Simulation summary

NbTi4Mo5 (P4/mmm, no. 123) was studied in PET-OMat-S (machine-learned potential), where its unit cell volume equals 160.3 Å³, its number of atoms in the cell equals 10 and its volume per atom equals 16.03 Å³.

Within PBE, Sr2RuSnO6 (I4/m, no. 87) (remark: not the ground state) is found to have a unit cell volume of 264.0 Å³ and a number of atoms in the cell of 20.

Within PET-OMAD-S (machine-learned potential), MgZr2In (Cmmm, no. 65) is found to have a unit cell volume (8 atoms) of 168.2 Å³ and a volume per atom of 21.02 Å³.

SrCaNiF6 (Aea2, no. 41) was studied in PBE+U, where its unit cell volume equals 514.4 Å³ and its number of formula units Z equals 4.

Within PET-OMat-S (machine-learned potential), NaCaF3 (Pm-3m) is found to have a unit cell volume of 87.20 Å³, a number of formula units Z of 1 and a volume per atom of 17.44 Å³.

Cs5AuTe2 (C2/c, no. 15) was studied in PBE, where its unit cell volume (32 atoms) equals 2076 Å³.

Within HSE06, BaMoF6 (R-3m, no. 166) is found to have a unit cell volume (hexagonal axes, Z = 3) of 365.0 Å³ and a volume per atom of 15.21 Å³.

AgF2 (P42/mnm) was studied in PBE+D3(BJ), where its unit cell volume equals 89.90 Å³ and its number of atoms in the cell equals 6.

Within r2SCAN-L, NaGe3P3 (Pmc2_1, no. 26) is found to have a unit cell volume (14 atoms) of 317.2 Å³.

Within LDA, Mg4ZnHgO6 (C2/m) is found to have a unit cell volume (Z = 2) of 245.0 Å³ and a volume per atom of 10.21 Å³.

Within PBEsol, HfTaW2Si2 (Fmm2) is found to have a unit cell volume of 370.5 Å³ and a number of formula units Z of 4.

Ti4N3O (Cmmm, no. 65) was studied in PBEsol, where its unit cell volume (Z = 2) equals 150.2 Å³.